r2SCAN + SOC run on MgNa2Se6Sn2 [C2/m, No. 12] finished: valence spin splitting = 0.00 meV, valence spin splitting coefficient α = 0.00 eV Å, conduction spin splitting = 0.00 meV, conduction spin splitting coefficient α = 0.00 eV Å
r²SCAN run on TiNb3Ga2N2 [P3m1] finished: field gradient Vzz (Ti) = 1.43 ×10²¹ V/m², field gradient's asymmetry (Ti) = 0.00, quadrupole coupling size (Ti) = 8.54 MHz, highest NQR line (Ti) = 1.83 MHz
r2SCAN+rVV10 run on ClHIU [R3m, No. 160] finished: quadrupole coupling size (I) = 155 MHz, highest NQR line (I) = 46.5 MHz, field gradient Vzz (Cl) = -0.30 ×10²¹ V/m², field gradient's asymmetry (Cl) = 0.06, quadrupole coupling size (Cl) = 0.584 MHz, highest NQR line (Cl) = 0.292 MHz
r²SCAN run on N2SrV [P21/c, No. 14] finished: bulk modulus = 97 GPa
r²SCAN run on hcp Ag finished: phonon energy below which half of the resistivity at 77 K lies = 11 meV
r2SCAN + SOC run on BaPtS2 [Cmcm, No. 63] (remark: The undoped crystal's own electrons and holes change the coefficient by 10 μV/K or more up to 10¹⁹ per cm³ at 300 K, up to 10²⁰ at 600 K and up to 10²⁰ at 900 K, and the second set's often at heavier doping and lower temperature too. Those values, of which some even have their sign reversed, hang on the gap, and on giving electrons and holes the same relaxation time. r2SCAN usually makes a gap too narrow. HSE06 gives these bands a gap of 0.92 eV) finished: undoped Seebeck coefficient (a, 300 K) = -316 μV/K, undoped Seebeck coefficient (a, 600 K) = -342 μV/K, undoped Seebeck coefficient (a, 900 K) = -311 μV/K, undoped Seebeck coefficient (b, 300 K) = -460 μV/K, undoped Seebeck coefficient (b, 600 K) = -331 μV/K, undoped Seebeck coefficient (b, 900 K) = -292 μV/K
r²SCAN run on NiPd3Zn [C2/m] finished: resistivity times mean free path along worst axis = 16.4 ×10⁻¹⁶ Ω m², spin polarisation of current = 44 %
r²SCAN run on InRh5V4 [P4/mmm, No. 123] finished: magnetic moment = 0.00 μB per atom
HSE06 + SOC run on PbSe [P63mc], holes finished: highest power factor over relaxation time (with a coefficient of at least 100 microvolt per K, 300 K) = 2.0 ×10¹⁰ W/(m K² s), highest power factor over relaxation time (with a coefficient of at least 100 microvolt per K, 600 K) = 17 ×10¹⁰ W/(m K² s), highest power factor over relaxation time (with a coefficient of at least 100 microvolt per K, 900 K) = 35 ×10¹⁰ W/(m K² s)
r²SCAN run on Ba3Sr13 [Amm2, No. 38] finished: shear modulus = 6.0 GPa, Young's modulus = 15.3 GPa, Poisson ratio = 0.26, density = 2.81 g/cm³, hydrostatic bulk modulus = 10.8 GPa, universal anisotropy index = 4.3
r²SCAN run on SnTi3 [Pm-3n, No. 223], (221) surface finished: surface energy = 1.84 J/m²
r²SCAN run on Ti6Al2P [P-62m] finished: bulk modulus = 133 GPa
r2SCAN+rVV10 run on La2OSnSr [P4/mmm, No. 123] finished: reflectance (450 nm) = 46 %, reflectance (550 nm) = 42 %, reflectance (633 nm) = 40 %, reflectance (650 nm) = 41 %
r²SCAN run on SrMg4Ir [Pmma] finished: wavelength (dip in reflectance) = 490 nm, reflectance (dip in reflectance) = 50 %
LAK run on Rh4CuAl5 [P4/mmm], -1.2% biaxial strain in the (001) plane (remark: doubtful) finished: density of states within about 0.2 eV of the Fermi level = 0.212 states/eV per atom
r2SCAN+D3(BJ) run on InGa4AlN6 [P3], -1.5% uniaxial strain along [0001], other dimensions held finished: computed smallest direct gap = 2.339 eV